K4HgP2 in No. 166, calculated at 300 K; r2SCAN+rVV10; upper cut-off frequency enclosing 50% of the integrated spectral thermal conductivity κ(ω): 27 1/cm; upper cut-off frequency enclosing 90% of the integrated spectral thermal conductivity κ(ω): 97 1/cm
Cr4SiSe8 in No. 216, calculated at 300 K; r²SCAN; upper cut-off frequency enclosing 50% of the integrated spectral thermal conductivity κ(ω): 39 1/cm; upper cut-off frequency enclosing 90% of the integrated spectral thermal conductivity κ(ω): 74 1/cm
ZnMnInS4 in Imma, at 600 K; r²SCAN; upper cut-off frequency enclosing 50% of the integrated spectral thermal conductivity κ(ω): 39 1/cm; upper cut-off frequency enclosing 90% of the integrated spectral thermal conductivity κ(ω): 129 1/cm
Sr2GaSiP in P21/m, at 600 K; r2SCAN+rVV10; upper cut-off frequency enclosing 50% of the integrated spectral thermal conductivity κ(ω): 47 1/cm; upper cut-off frequency enclosing 90% of the integrated spectral thermal conductivity κ(ω): 115 1/cm
wolframite-type zinc tungsten oxide, calculated at 300 K; r²SCAN; upper cut-off frequency enclosing 50% of the integrated spectral thermal conductivity κ(ω): 71 1/cm; upper cut-off frequency enclosing 90% of the integrated spectral thermal conductivity κ(ω): 350 1/cm
CsAsOF4 in No. 14, calculated at 300 K; r²SCAN; upper cut-off frequency enclosing 50% of the integrated spectral thermal conductivity κ(ω): 29 1/cm; upper cut-off frequency enclosing 90% of the integrated spectral thermal conductivity κ(ω): 365 1/cm
BaIn2O4 in No. 62, calculated at 600 K; r²SCAN; upper cut-off frequency enclosing 50% of the integrated spectral thermal conductivity κ(ω): 64 1/cm; upper cut-off frequency enclosing 90% of the integrated spectral thermal conductivity κ(ω): 154 1/cm
Ba2Se3 in No. 36, calculated at 300 K; r2SCAN+rVV10; upper cut-off frequency enclosing 50% of the integrated spectral thermal conductivity κ(ω): 31 1/cm; upper cut-off frequency enclosing 90% of the integrated spectral thermal conductivity κ(ω): 114 1/cm
BiGaTeO6 in No. 149, calculated at 600 K; r²SCAN; upper cut-off frequency enclosing 50% of the integrated spectral thermal conductivity κ(ω): 66 1/cm; upper cut-off frequency enclosing 90% of the integrated spectral thermal conductivity κ(ω): 333 1/cm
Ba2CaB6O12 in No. 148, calculated at 300 K; r²SCAN; upper cut-off frequency enclosing 50% of the integrated spectral thermal conductivity κ(ω): 49 1/cm; upper cut-off frequency enclosing 90% of the integrated spectral thermal conductivity κ(ω): 110 1/cm
SrCuP2O7 in No. 14, calculated at 600 K; r²SCAN; upper cut-off frequency enclosing 50% of the integrated spectral thermal conductivity κ(ω): 54 1/cm; upper cut-off frequency enclosing 90% of the integrated spectral thermal conductivity κ(ω): 189 1/cm
KYbS2 in R-3m, at 300 K; r²SCAN; upper cut-off frequency enclosing 50% of the integrated spectral thermal conductivity κ(ω): 65 1/cm; upper cut-off frequency enclosing 90% of the integrated spectral thermal conductivity κ(ω): 97 1/cm
Y3AlVS7 in P63, at 300 K; r²SCAN; upper cut-off frequency enclosing 50% of the integrated spectral thermal conductivity κ(ω): 45 1/cm; upper cut-off frequency enclosing 90% of the integrated spectral thermal conductivity κ(ω): 127 1/cm
spinel Co2FeS4, calculated at 300 K; r²SCAN; upper cut-off frequency enclosing 50% of the integrated spectral thermal conductivity κ(ω): 76 1/cm; upper cut-off frequency enclosing 90% of the integrated spectral thermal conductivity κ(ω): 195 1/cm
Ba3Zr2VO9 in No. 12, calculated at 300 K; r2SCAN+U; upper cut-off frequency enclosing 50% of the integrated spectral thermal conductivity κ(ω): 79 1/cm; upper cut-off frequency enclosing 90% of the integrated spectral thermal conductivity κ(ω): 257 1/cm
PtGaCrO6 in No. 102, calculated at 300 K; r²SCAN; upper cut-off frequency enclosing 50% of the integrated spectral thermal conductivity κ(ω): 81 1/cm; upper cut-off frequency enclosing 90% of the integrated spectral thermal conductivity κ(ω): 155 1/cm
Zn2Sn2AsP3 in C2, at 600 K; r²SCAN; upper cut-off frequency enclosing 50% of the integrated spectral thermal conductivity κ(ω): 43 1/cm; upper cut-off frequency enclosing 90% of the integrated spectral thermal conductivity κ(ω): 95 1/cm
SrAl2Ge2O8 in P-3, at 300 K; r²SCAN; upper cut-off frequency enclosing 50% of the integrated spectral thermal conductivity κ(ω): 63 1/cm; upper cut-off frequency enclosing 90% of the integrated spectral thermal conductivity κ(ω): 198 1/cm
iridium tribromide (IrBr3) in No. 12, calculated at 600 K; r2SCAN+rVV10; upper cut-off frequency enclosing 50% of the integrated spectral thermal conductivity κ(ω): 39 1/cm; upper cut-off frequency enclosing 90% of the integrated spectral thermal conductivity κ(ω): 90 1/cm
gold monofluoride (AuF) in No. 62, calculated at 300 K; r2SCAN+rVV10; upper cut-off frequency enclosing 50% of the integrated spectral thermal conductivity κ(ω): 64 1/cm; upper cut-off frequency enclosing 90% of the integrated spectral thermal conductivity κ(ω): 154 1/cm
ZnBeTe2 in Pmc21, at 600 K; r2SCAN+rVV10; upper cut-off frequency enclosing 50% of the integrated spectral thermal conductivity κ(ω): 42 1/cm; upper cut-off frequency enclosing 90% of the integrated spectral thermal conductivity κ(ω): 95 1/cm
Ag3Ga2AlSe6 in No. 82, calculated at 300 K; r²SCAN; upper cut-off frequency enclosing 50% of the integrated spectral thermal conductivity κ(ω): 29 1/cm; upper cut-off frequency enclosing 90% of the integrated spectral thermal conductivity κ(ω): 96 1/cm
TiVO3 in No. 161, calculated at 600 K; r2SCAN+U; upper cut-off frequency enclosing 50% of the integrated spectral thermal conductivity κ(ω): 110 1/cm; upper cut-off frequency enclosing 90% of the integrated spectral thermal conductivity κ(ω): 247 1/cm
AgAuGa2Te4 in No. 82, calculated at 300 K; r2SCAN+rVV10; upper cut-off frequency enclosing 50% of the integrated spectral thermal conductivity κ(ω): 32 1/cm; upper cut-off frequency enclosing 90% of the integrated spectral thermal conductivity κ(ω): 78 1/cm